When HfSnS4 [Cmmm, #65] is calculated with DFT (PBE), the cell volume (Z = 2) is 282.2 Å³ and the volume per atom is 23.52 Å³. We ran r2SCAN meta-GGA on CaZrV2O8 [I-4m2, #119] and found that its cell volume V is 301.9 Å³ and its number of formula units Z is 2. When Bi2Sb2Te5Se [Cm, #8] is calculated with PET-MAD-S 1.6+D3(BJ) (machine-learned potential), the cell volume V is 657.2 Å³ and the number of formula units Z is 2. When titanium disulphide [P21/c, #14] is calculated with DFT (PBE), the unit cell volume is 216.6 Å³, the number of atoms in the cell is 12 and the volume per atom is 18.05 Å³. We ran r2SCAN+U on K2MnCl4·2H2O [I-42m, #121] and found that its unit-cell volume is 442.0 Å³ and its number of formula units Z is 2. We ran MACE-MPA-0 (machine-learned potential) on WTaGeSi3 [P4mm] and found that its unit cell volume (Z = 1) is 85.90 Å³. We ran DFT (PBE) on Ge7Si [C2/m, #12] and found that its volume of the conventional unit cell is 756.5 Å³ and its number of formula units Z is 4. When NbReSe2Te2 [P3m1, #156] is calculated with vdW-DF, the volume of the conventional unit cell is 161.6 Å³ and the number of atoms in the cell is 6.